First-principles data

When monoclinic AgHC2O2 (P21/c, no. 14) is calculated with r²SCAN+rVV10, the conventional cell volume is 254.2 Å³ and the number of atoms in the cell is 24. We ran DFT (LDA) on rhombohedral MnZnSeTe (R-3m, no. 166) and found that its conventional cell volume (hexagonal axes) is 455.4 Å³, its number of formula units Z is 6 and its volume per atom is 18.97 Å³. When cubic InHf (Pm-3m, no. 221) is calculated with DFT-PBEsol, the conventional cell volume (Z = 1) is 42.15 Å³. When trigonal AlZn2 (P-3m1, no. 164) is calculated with r²SCAN-L, the conventional cell volume is 45.18 Å³ and the number of atoms in the cell is 3. When InGa3P3Sb (P1) is calculated with GFN1-xTB (tight binding), the conventional cell volume is 194.7 Å³, the number of formula units Z is 1 and the volume per atom is 24.34 Å³. When monoclinic WZnO4 is calculated with PET-OMAD-S (machine-learned potential), the conventional cell volume is 131.3 Å³ and the number of formula units Z is 2. When GaAs is calculated with PBE+D3(BJ), the conventional cell volume (Z = 4) is 185.4 Å³. When orthorhombic TcMnBa2O6 (Pmn21, no. 31) is calculated with r²SCAN+U, the conventional cell volume is 290.2 Å³ and the number of atoms in the cell is 20.